Computed values

We ran LDA on Ni2Cu [P-3m1] and found that its magnetic moment per atom is 0.27 μB per atom.

We ran HSE06+SOC on electrons in Al2Te5 [I4/m] and found that its S at carrier concentration 1e+18 cm⁻³ and T = 300 K is -421 μV K⁻¹, its S at carrier concentration 1e+19 cm⁻³ and T = 300 K is -236 μV K⁻¹, its S at carrier concentration 1e+20 cm⁻³ and T = 300 K is -115 μV K⁻¹ and its S at carrier concentration 1e+21 cm⁻³ and T = 300 K is -62 μV K⁻¹.

When Hf4InAlC2 [P-3m1] is calculated with r²SCAN, the maximum ρλ over the transport axes is 63.6 ×10⁻¹⁶ Ω m².

When the (001) surface of Rb2WBr6 [C2/m] (ending in RbBr3 over W) is calculated with r2SCAN+U+rVV10, the direction-averaged surface stress (tensile positive) is 0.0 N/m.

When AgZn2AlSe4 [I-42m] is calculated with r²SCAN, the average phonon frequency of the Ag atoms is 80 1/cm, the average phonon frequency of the Zn atoms is 138 1/cm, the average phonon frequency of the Al atoms is 314 1/cm and the average phonon frequency of the Se atoms is 156 1/cm.

We ran r²SCAN on Ti2Pt3Zn [C2/m] and found that its modulus of elasticity in shear is 88.4 GPa, its modulus of elasticity is 233 GPa, its transverse contraction ratio is 0.32, its calculated density is 13.8 g/cm^3, its bulk modulus under hydrostatic loading is 210 GPa and its universal anisotropy factor AU is 0.88.

We ran r²SCAN on La2PdPt3Sb4 [P-4m2] and found that its formation energy is -0.99 eV/atom.

We ran r2SCAN+rVV10 on amorphous Hf20.1Si9.9Y4.1O66 (remark: a learned potential made the glass) and found that its k_min(300 K) in the Cahill-Pohl model is 0.91 W/(m·K), its κ_min (Cahill-Pohl, high-T limit) is 1.0 W/(m·K), its vL is 4.71 km/s and its transverse acoustic velocity is 2.58 km/s.

When In2TeO6 [P321] is calculated with r²SCAN, the electronic dielectric constant is 4.01, the lowest zone-center optical phonon frequency is 101 1/cm, the maximum phonon frequency ω_max at Γ (with NAC) is 769 1/cm and the mean polar phonon frequency is 206 1/cm.

When Ni5RhCu2 [Immm] is calculated with r2SCAN+SOC, the total spin magnetisation (μ₀M_spin) is 0.52 T.

We ran r²SCAN on Ag3GeBr2F6 [C2/m] and found that its mean net atomic charge of Ag from Bader analysis is 0.77 e, its mean net atomic charge of Ge from Bader analysis is 2.79 e, its mean net atomic charge of Br from Bader analysis is -0.30 e and its mean net atomic charge of F from Bader analysis is -0.75 e.

We ran r²SCAN on Y2RuIn3 [P6_3/mmc] and found that its ⟨V_Bader⟩(Y) is 17.6 Å^3, its ⟨V_Bader⟩(Ru) is 25.8 Å^3 and its ⟨V_Bader⟩(In) is 24.6 Å^3.

We ran HSE on LaAlTiO5 [C2/c] and found that its theoretical Eg is 5.27 eV.

We ran r²SCAN on CaAuSn [Imm2] and found that its N(EF) including spin-orbit coupling is 0.32 per eV per atom.

We ran r2SCAN+rVV10 on Fm-3m LiBr(100) on Fm-3m LaN(100), fit 2 and found that its interfacial work of separation is 0.410 J/m2, its minimum interfacial distance is 2.04 angstrom and its interface dipole is 0.480 eV.

When BeAlVO4 [Pnma] is calculated with r2SCANh, the Eg (r2SCANh) is 1.90 eV and the minimum direct gap minus fundamental gap from r2SCANh is 0.00 eV.

We ran r²SCAN on a neutral vacant Rh site (VRh) in Gd25Rh53 [P-3m1] (Rh-rich conditions) and found that its formation energy is 1.13 eV.

We ran r²SCAN on MgZnZr2P4O16 [C2/m] and found that its formation energy is -2.82 eV/atom.

We ran r²SCAN on Na3LiZnRuO6 [C2] and found that its Curie-Weiss temperature θCW is 76 K.

We ran r²SCAN on ThPu2C2 [R-3m] and found that its mean net atomic charge of Th from Bader analysis is 1.82 e, its mean net atomic charge of Pu from Bader analysis is 1.00 e and its mean net atomic charge of C from Bader analysis is -1.91 e.

When a-Si0.6Hf0.4O1.22N0.52/4H-SiC is calculated with r2SCAN with hybrid band edges (remark: a learned potential made the glass), the hole barrier height is 1.403 eV.

When Y5Ge3C [P6_3/mcm] is calculated with r2SCAN, for the best-conducting or the mean polarisation (remark: above a zero of ε1 at 0.72 eV that is too damped to count), the Epl of the lowest plasmon mode (best-conducting or average polarization) is 14.92 eV.

We ran r2SCAN+U+rVV10 shifted to the HSE06 gap on Tl2MnBrCl3 [Immm] and found that its refractive index n (λ → ∞) is 1.99, its electronic dielectric constant is 3.95, its refractive index at 589 nm is 2.05, its birefringence in the long-wavelength limit is 0.064, its birefringence Δn at 589 nm is 0.074 and its Abbe's number is 23.

We ran r²SCAN on CuNiO2 [C2/m] (-0.5% (001) biaxial strain) (remark: doubtful) and found that its largest on-site spin moment is 1.552 μB, its energy relative to the unstrained structure is 0.445 meV atom⁻¹ and its average in-plane normal stress (+ tensile, − compressive) is -1.511 GPa.

When NpTe3 [Cmcm] is calculated with HSE, the theoretical Eg is 0.00 eV.

When La3Ni2Pt2Ge4 [Immm] is calculated with r²SCAN, the L* value is 68, the redness (a*) is 5, the b* is -5 and the colour coordinate C* (CIELAB) is 7.

When Ba3Sc2O5F2 [I4/mmm] is calculated with HSE, the electronic dielectric constant is 3.43, the RI is 1.85, the birefringence is 0.076, the sub-bandgap reflectance is 0.089 and the electronic polarizability αe is 20.4 Å³ per formula unit.

We ran r2SCAN+rVV10 on AgVO3·H2O [Pnma] and found that its elastic constant C44 is 21.4 GPa, its elastic constant C55 is 5.5 GPa and its elastic constant C66 is 22.7 GPa.

We ran r2SCAN+U on K2NpBr4Cl2 [C2/m] and found that its magnitude of the Np spin magnetic moment with spin-orbit coupling is 2.75 μB and its total spin moment (SOC included) is 2.88 μB per formula unit.

We ran r²SCAN on Pt4AlSi3 [Pm] and found that its bulk modulus K is 188 GPa.

We ran r²SCAN on Mg3Zn2Se2Te3 [R3m] and found that its lowest optical phonon frequency at Γ (imaginary shown as negative) is 28.94 1/cm, its ε∞ (isotropic average) is 5.695 and its isotropically averaged refractive index n(λ → ∞) is 2.386.

We ran r²SCAN on SrAg2ZnAl [Imm2] and found that its ⟨V_Bader⟩(Sr) is 19.8 Å^3, its ⟨V_Bader⟩(Ag) is 25.4 Å^3, its ⟨V_Bader⟩(Zn) is 21.4 Å^3 and its ⟨V_Bader⟩(Al) is 17.7 Å^3.